r2SCAN+rVV10 gives altaite (lead(II) telluride) a rms displacement along one axis at 298 K (Pb) of 0.141 Å and a rms displacement along one axis at 298 K (Te) of 0.113 Å.
DFT-r2SCAN predicts that Er3GaS6 [Cmc21] has a rms displacement along one axis at 298 K (Er) of 0.086 Å, a rms displacement along one axis at 298 K (Ga) of 0.089 Å and a rms displacement along one axis at 298 K (S) of 0.089 Å.
DFT-r2SCAN gives copper chromium disulfide (CuCrS2) [R3m] a rms displacement along one axis at 298 K (Cu) of 0.129 Å, a rms displacement along one axis at 298 K (Cr) of 0.074 Å and a rms displacement along one axis at 298 K (S) of 0.078 Å.
DFT-r2SCAN gives Cu3Au-type Mn3Rh a rms displacement along one axis at 298 K (Mn) of 0.074 Å and a rms displacement along one axis at 298 K (Rh) of 0.069 Å.